Within evGW0@r2SCAN, V₂Mg₂O₇ (C2/m) (remark: doubtful: the cells may differ in a second way, such as a distortion that only some of them made, so their differences needn't come from the stated change) is found to have a theoretical energy gap of 5.04 eV.
Within r2SCAN meta-GGA, Y8P3NSe4 (R-3m) is found to have a theoretical energy gap of 0.00 eV.
Nb2PtAl3 (P3m1) was studied in PBEsol+DMFT, where its theoretical energy gap equals 0.00 eV.
InPSTe₂ (Imm2) was studied in HSE06 hybrid DFT, where its theoretical energy gap equals 0.00 eV.
Within HSE06 hybrid DFT, SnAs₃ (Pnnm) is found to have a theoretical energy gap of 0.87 eV.
ZnAu₂SiS₄ (Pmn2₁) ((001) in-plane biaxial strain of -3.6%, no out-of-plane cell relaxation) was studied in r2SCAN meta-GGA, where its theoretical energy gap equals 1.75 eV.
ThBaO₃ (R3̄) was studied in r2SCAN+rVV10, where its theoretical energy gap equals 4.07 eV.
In2PaTaO8 (Cmmm) was studied in r2SCAN meta-GGA, where its theoretical energy gap equals 3.37 eV.
Within r2SCAN+rVV10, C₁₆H₁₂Cl₂CoN₈ (P1̄) is found to have a theoretical energy gap of 1.34 eV.
Cd₂BO₃F (Pnma) was studied in HSE06 hybrid DFT, where its theoretical energy gap equals 3.50 eV.
Within HSE06 hybrid DFT, SnTiRbCl₆ (C2) is found to have a theoretical energy gap of 2.72 eV.
Within HSE06 hybrid DFT, CoTa (Pm3̄m) (biaxial ε∥ = -2%, (001) plane) (remark: not the ground state) is found to have a theoretical energy gap of 0.00 eV.
C16H34Cu2N8O2PtS4 (P-1) was studied in r2SCAN+rVV10, where its theoretical energy gap equals 1.54 eV.
YAg4Sc3S8 (P3m1) was studied in HSE06 hybrid DFT, where its theoretical energy gap equals 2.62 eV.
Within HSE06 hybrid DFT, Pb₃PdNi₂Lu₃ (P6̄2m) is found to have a theoretical energy gap of 0.00 eV.
LiTlPtF6 (P-31c) was studied in HSE06 hybrid DFT, where its theoretical energy gap equals 4.15 eV.